{"compound": "LiTl8YCu6F24", "space_group": "Pm-3", "method": "DFT-PBEsol", "volume [Å³/atom]": 14}
{"compound": "non-crystalline Al0.52Hf0.24Zr0.16Ti0.08O1.74", "method": "r²SCAN+rVV10", "remark": "a learned potential made the glass; this method failed its lab check; its conductivities tend to be low", "κAF at 600 K [W/(m·K)]": 1.18}
{"compound": "KSn2Cl5", "space_group": "I4/mcm", "system": "electrons", "method": "HSE06 + spin-orbit coupling", "Seebeck coefficient (1e+18 cm⁻³ doping, 600 K) [μV/K]": -615, "Seebeck coefficient (1e+19 cm⁻³ doping, 600 K) [μV/K]": -417, "Seebeck coefficient (1e+20 cm⁻³ doping, 600 K) [μV/K]": -231, "Seebeck coefficient (1e+21 cm⁻³ doping, 600 K) [μV/K]": -113}
{"compound": "YBiV2O8", "space_group": "I-4m2", "method": "DFT-r2SCAN", "ε(0)": 22}
{"compound": "Ti4ZnGe7", "space_group": "I-4m2", "method": "DFT-r2SCAN", "interband ε2 averaged over 800–2500 nm": 34}
{"compound": "K4U3NbO12", "space_group": "Im-3m", "method": "r²SCAN+U", "largest local spin moment inside an integration sphere [μB]": 0.91}
{"compound": "Sr(OH)Br·4H2O", "space_group": "P-1", "method": "r²SCAN+rVV10", "minimum O–H interatomic distance [Å]": 0.97, "minimum H–Br interatomic distance [Å]": 2.32, "minimum Sr–O interatomic distance [Å]": 2.56}
{"compound": "CaO2", "space_group": "C2/c", "method": "DFT-r2SCAN", "oxygen 2p occupation number per atom": 4.7, "centre of gravity of the occupied O 2p states with respect to the top of the valence band [eV]": -2.95}